First-principles data

NH4Sn(C2O4)F [P21/c]; r2SCAN+rVV10; number of electrons in occupied 5p states per Sn atom: 1.1; tin 5p band centre (filled states only, valence band top at zero): -3.41 eV; number of electrons in occupied 2p states per C atom: 1.9; carbon 2p band centre (filled states only, valence band top at zero): -7.08 eV; number of electrons in occupied 2p states per O atom: 4.7; oxygen 2p band centre (filled states only, valence band top at zero): -4.07 eV
CsNpF6 [R-3]; r2SCAN+U; number of electrons in occupied 5p states per Cs atom: 6.0; cesium 5p band centre (filled states only, valence band top at zero): -5.56 eV; number of electrons in occupied 6d states per Np atom: 1.3; neptunium 6d band centre (filled states only, valence band top at zero): -4.16 eV; number of electrons in occupied 5f states per Np atom: 3.4; neptunium 5f band centre (filled states only, valence band top at zero): -1.82 eV
Mg2CuIn8 [P4/mmm]; DFT (r2SCAN); number of electrons in occupied 3d states per Cu atom: 9.7; centre of gravity of the occupied Cu 3d states with respect to the Fermi energy: -3.52 eV; number of electrons in occupied 5s states per In atom: 1.3; centre of gravity of the occupied In 5s states with respect to the Fermi energy: -5.13 eV; number of electrons in occupied 5p states per In atom: 2.1; centre of gravity of the occupied In 5p states with respect to the Fermi energy: -3.49 eV
Zr4AuC2Sb [P-6m2]; DFT (r2SCAN); number of electrons in occupied 4d states per Zr atom: 3.0; centre of gravity of the occupied Zr 4d states with respect to the Fermi energy: -2.81 eV; number of electrons in occupied 5d states per Au atom: 9.6; centre of gravity of the occupied Au 5d states with respect to the Fermi energy: -4.85 eV; number of electrons in occupied 2p states per C atom: 3.3; centre of gravity of the occupied C 2p states with respect to the Fermi energy: -3.31 eV